Compound; Space group; System; Functional; Remark; Result
Al₃InPt₄Sr₂; P-4m2; -; r²SCAN; -; resistivity times mean free path along worst axis 29.7 ×10⁻¹⁶ Ω m²
LuRh3B; Pm-3m; -; r²SCAN; -; "unscreened plasma energy of free electrons 3.60 eV; lowest plasmon 13.67 eV; sunlight absorbed by an opaque piece 48 %; daylight through a 10 nm film 16 %; mean interband ε2 from 800 to 2500 nm 15"
C₉H₇NaO₇; P-1; -; r²SCAN+rVV10; -; "electron density of states mass 9.6 m_e; effective density of conduction states at 300 K 7.4e+20 per cm³; distance to the next conduction band 0.12 eV; hole mass 2.9 m_e; hole density of states mass 5.0 m_e; effective density of valence states at 300 K 2.8e+20 per cm³"
Co3TaO6; R3; -; r²SCAN+U; -; calculated band gap 2.42 eV
Mn₄V₃Ti; Pmmm; -; r²SCAN; -; "shear modulus 75.3 GPa; Young's modulus 164 GPa; Poisson ratio 0.09; density 6.60 g/cm³; hydrostatic bulk modulus 66.2 GPa; universal anisotropy index 0.12"
Au2AsPSe8; P1; -; rVV10; doubtful; mean electron mass 0.47 m_e
Ga₂MgBa₂As₄; C2/m; at a temperature of 300 K; r²SCAN+rVV10; -; "lattice thermal conductivity 1.3 W/(m K); isotopically pure lattice thermal conductivity 1.3 W/(m K); lattice thermal conductivity in 100 nm grains 1.0 W/(m K); lattice thermal diffusivity 0.83 mm²/s; isochoric heat capacity 1.56 MJ/(m³ K); heat capacity weighted anharmonic linewidth percent of frequency 4.9"
(1 0 1) ZnAg₂SiTe₄ surface; I-4; -; r²SCAN; -; surface energy 0.28 J/m2
Ti₂ZrO; Cmmm; -; r²SCAN; -; "elastic constant (C44) 74.2 GPa; elastic constant (C55) 105 GPa; elastic constant (C66) 87.1 GPa"
C5H6AgNO3; P21/c; -; r²SCAN+rVV10; -; volume 9.1 Å³/atom
ThPbLi₂Br₈; P-1; -; r²SCAN+rVV10 shifted to the HSE06 gap; -; "refractive index at 589 nm (at 31° from b) 1.92; refractive index at 589 nm (at 44° from c) 1.99; refractive index at 589 nm (at 46° from c) 2.01"
ZnBeSi2N4; I-4; holes; HSE06+SOC; -; "Seebeck coefficient at 600 K (doping 1e+18 per cm³) 838 μV/K; Seebeck coefficient at 600 K (doping 1e+19 per cm³) 640 μV/K; Seebeck coefficient at 600 K (doping 1e+20 per cm³) 443 μV/K; Seebeck coefficient at 600 K (doping 1e+21 per cm³) 256 μV/K"
Mn₃O₂F₄; P4₂/mnm; -; r²SCAN; -; net moment 0.00 μB/atom
NbMo7; P4/mmm; (101) surface, ending in half a plane of NbMo over 2 Mo; r²SCAN; -; tensile surface stress averaged over directions 2.4 N/m
CsCl-type YbIn(110)/tetragonal ditungsten boride (101); -; -; r²SCAN+rVV10; -; "work of separation 3.20 J/m²; shortest distance across 2.58 Å; contact potential -0.71 eV"
TbNaP₂S₆; P-1; at a temperature of 300 K; r²SCAN; -; "frequency below which heat is carried in 100 nm grains (50%) 36 cm-1; frequency below which heat is carried in 100 nm grains (90%) 159 cm-1"
Mn₃Dy₂Si₅; P4/mnc; -; r²SCAN; -; volume 15.4 Å³/atom
ZnHg₃Mg₂S₆; P3m1; pressure: 2 GPa; r²SCAN; -; volume 23.1 Å³/atom
FeAg₃Cl₂F₆; C2/m; -; r²SCAN+U; -; "resistivity times mean free path along worst axis 228 ×10⁻¹⁶ Ω m²; spin polarisation of current 6 %"
Na6Si2O7; P2/c; on the lattice of Ag6Si2O7; HSEsol; -; calculated band gap 4.69 eV
Ag₂RbPO₄; I-42m; -; r²SCAN; -; "mean Bader basin volume (Rb) 21.7 Å³; mean Bader basin volume (Ag) 19.6 Å³; mean Bader basin volume (P) 2.9 Å³; mean Bader basin volume (O) 14.0 Å³"
C18H12CuN2O2; P21/c; -; r²SCAN+rVV10 shifted to the HSE06 gap; -; "calculated onset above band gap 0.12 eV; direct absorption at 589 nm 0.00 per μm; efficiency of an ideal solar cell 0.5 μm thick by direct absorption 14.6 %"
Al₄ZnPd; I4₁/amd; -; r²SCAN; -; "shear modulus 48.8 GPa; Young's modulus 126 GPa; Poisson ratio 0.29; density 4.52 g/cm³; hydrostatic bulk modulus 100 GPa; universal anisotropy index 0.30"
Ni₂Fe; P-62m; neutral vacant iron site (site 2 of 2), 27 atoms/cell; r²SCAN; -; "mean outward shift of the defect site's first shell of neighbours -0.133 Å; largest shift of a host atom 0.615 Å"